## orthorhombic Ir8Pd3Hg3CdGa3Al6 in Pmm2
r²SCAN results
conventional cell volume (24 atoms): 363.1 Å³
volume per atom: 15.13 Å³

## Be2ZnS2Se in Cmc21
r²SCAN results
unit cell volume (24 atoms): 405.8 Å³